DFT results

Compound	Symmetry	Theory	Result
BaNd2PtO5	P4/mbm	r²SCAN	electric field gradient V$_{zz}$ at Ba -5.20 ×10²¹ V/m²; η$_Q$(Ba) 0.00; Ba NQCC (absolute value) 29.7 MHz; maximum barium nuclear quadrupole resonance (NQR) frequency 14.8 MHz
Tl$_2$S$_5$	P2$_1$2$_1$2$_1$	r2SCAN+rVV10	total magnetic moment per atom 0.0 Bohr magnetons per atom